First-principles data

| Crystal | Symmetry | Functional | Remark | Result |
|---|---|---|---|---|
| NaIF<sub>2</sub> | P6<sub>3</sub>/mmc | vdW-DF3-opt1 | doubtful: the gap is so narrow that the bands may be inverted | hole effective mass m<sub>h</sub>* harmonically averaged over directions 0.751 mₑ |
| InAgAu<sub>2</sub> | Fm-3m | r2SCAN | - | heat of formation -0.1 eV per atom |